Simulation summary

compound & symmetry & theory & result \\
\hline
CaPtSi & I4$_{1}$md & r2SCAN & unit cell volume (Z = 4) 248.6 Å³ \\
CoPt$_{5}$Sb & P4/mmm & r2SCAN & unit cell volume 116.1 Å³; number of formula units Z 1 \\
ordered Zn$_{0.75}$Cd$_{0.25}$S$_{0.5}$Se$_{0.5}$ & Pm & PBE & unit cell volume 186.5 Å³; number of atoms in the cell 8 \\
KBeSb & P6$_{3}$/mmc & HSE06 & unit cell volume 166.2 Å³; number of formula units Z 2 \\
orthorhombic ZnSnN$_{2}$ & Pna2$_{1}$ & LDA & unit cell volume 208.9 Å³; number of formula units Z 4; volume per atom 13.06 Å³ \\
hexagonal NiSe & - & LDA & unit cell volume (4 atoms) 57.50 Å³ \\
antiperovskite Sr3SnO & Pm-3m & r2SCAN & unit cell volume 136.3 Å³; number of formula units Z 1; volume per atom 27.26 Å³ \\
Fe$_{3}$CoAl$_{4}$ & Cmmm & r2SCAN & unit cell volume 196.0 Å³; number of formula units Z 2; volume per atom 12.25 Å³ \\
Li$_{2}$ZrO$_{3}$ & Cmmm & PET-MAD-S 1.6+D3(BJ) (machine-learned potential) & unit cell volume (12 atoms) 127.3 Å³ \\
In2AlAs2Sb & Imm2 & r2SCAN & unit cell volume 343.9 Å³; number of formula units Z 2 \\
GdCuMg7Hg23Te32 & Cm & r2SCAN+rVV10 & unit cell volume 4393 Å³; number of formula units Z 2; volume per atom 34.32 Å³ \\
Mg$_{2}$SSe & R3m & LDA & unit cell volume (hexagonal axes) 283.5 Å³; number of formula units Z 3 \\
ZnMoN2 & P63/mmc & r2SCAN & unit cell volume 78.15 Å³; number of formula units Z 2; volume per atom 9.768 Å³ \\
LiSrLaH$_{6}$ & F-43m & r2SCAN & unit cell volume 394.2 Å³; number of atoms in the cell 36 \\
FeCoB$_{2}$ & Pmn2$_{1}$ & PET-OMat-S (machine-learned potential) & unit cell volume (8 atoms) 62.90 Å³ \\
rutile (TiO$_{2}$) & - & PBEsol & unit cell volume 62.05 Å³; number of atoms in the cell 6 \\